Calculated properties

[HISS] Al4Cu [R-3m]: lowest zone-center optical phonon frequency (negative if imaginary) = 98.19 cm^-1
[PET-OMat-S (machine-learned potential)] Sm2ZnAl [P4/mmm], on the lattice of Sm2ZnIn: lowest zone-center optical phonon frequency (negative if imaginary) = 71.30 cm^-1
[r2SCAN meta-GGA] wurtzite SiC, -0.5% [11-20] uniaxial strain: lowest zone-center optical phonon frequency (negative if imaginary) = 270.9 cm^-1, average κL at 300 K = 478.6 W/m·K, κL (⊥ c, 300 K) = 504.8 W/m·K, c-axis phonon thermal conductivity κph at T = 300 K = 426.1 W/m·K, lattice thermal conductivity (κxx + κyy + κzz)/3 at 300 K with one isotope per element = 541.1 W/m·K [measured: unstrained SiC (4H, P63mc): thermal conductivity = 4.9 W/(cm K), or 490 W/(m K) (298 K, high purity); unstrained SiC (6H, P63mc): thermal conductivity = 273 W/(m K) (single crystal, along c, 300 K, semi-insulating); unstrained SiC (α, P63mc): thermal conductivity = 490 W/(m K) (in the basal plane)]
[PET-OMat-S (machine-learned potential)] Sn4Ni2Pt [R-3m]: lowest zone-center optical phonon frequency (negative if imaginary) = 64.36 cm^-1
[HSE06 hybrid DFT] InTi2 [P6_3/mmc]: lowest zone-center optical phonon frequency (negative if imaginary) = 70.39 cm^-1
[DFT (PBEsol)] BiMnLaO6 [P312] (remark: not the ground state): lowest zone-center optical phonon frequency (negative if imaginary) = 102.8 cm^-1
[PET-MAD-S 1.6+D3(BJ) (machine-learned potential)] BiSeBr [P63mc], +2.25% biaxial strain in the (0001) plane: lowest zone-center optical phonon frequency (negative if imaginary) = 20.20 cm^-1
[EAM (force field)] AgNiMg2 [Fm-3m]: lowest zone-center optical phonon frequency (negative if imaginary) = 117.6 cm^-1
[HSE06 hybrid DFT] PtCd2BaSi [I4mm]: lowest zone-center optical phonon frequency (negative if imaginary) = 73.57 cm^-1
[r2SCAN meta-GGA] CuInBr4 [I-4]: lowest zone-center optical phonon frequency (negative if imaginary) = 43.42 cm^-1, average κL at 300 K = 0.392 W/m·K, κL (⊥ c, 300 K) = 0.312 W/m·K, c-axis phonon thermal conductivity κph at T = 300 K = 0.552 W/m·K, lattice thermal conductivity (κxx + κyy + κzz)/3 at 300 K with one isotope per element = 0.392 W/m·K
[HSE06 hybrid DFT] SrGa4O7 [C2/c]: lowest zone-center optical phonon frequency (negative if imaginary) = 76.05 cm^-1
[DFT (PBEsol)] CuRuLaCa [Amm2]: lowest zone-center optical phonon frequency (negative if imaginary) = 73.14 cm^-1